Calculated properties

IrMg₃ (space group P6₃/mmc, hexagonal); DFT-r2SCAN; B_0 83 GPa
RhIrGe2 (space group Pmn21); DFT-r2SCAN; B_0 177 GPa
Ni₂TiZr (space group P2₁/m, monoclinic); DFT-r2SCAN; B_0 154 GPa
Mn₂ZrMgGe₂ (space group P4mm, tetragonal); DFT-r2SCAN; B_0 92 GPa
InSc₂Se (space group R-3m, rhombohedral); DFT-PBEsol; B_0 76 GPa
magnesium scandium selenide spinel; DFT-r2SCAN; B_0 63 GPa
Be₄MoTi (space group P6₃/mmc, hexagonal); DFT-r2SCAN; B_0 163 GPa
CdCaRb₂F₆ (space group Pmc2₁, orthorhombic); DFT-r2SCAN; B_0 56 GPa
Mg₂AgBO₄ (space group I-42m, tetragonal); DFT-PBEsol; B_0 144 GPa
alpha-MnMoO4-type chromium vanadate (space group C2/m, monoclinic); r2SCAN+U; B_0 163 GPa [lab value: CrVO4 (CrVO4-type, Cmcm): bulk modulus 63 GPa]
Ag₂SiF₈ (space group C2/m, monoclinic); DFT-r2SCAN; B_0 51 GPa
Ni₁₂Ca₂P₇ (space group P-6, hexagonal); DFT-r2SCAN; B_0 168 GPa
Na2Co5O10 (space group P21/m); r2SCAN+U+rVV10; B_0 90 GPa
Zn₈ZrSc₃ (space group P3m1, trigonal); DFT-r2SCAN; B_0 95 GPa
BaPd2In2Ga (space group P4/mmm); DFT-r2SCAN; B_0 61 GPa
RuTa₃Zr₂ (space group P6₃/mmc, hexagonal); DFT-r2SCAN; B_0 179 GPa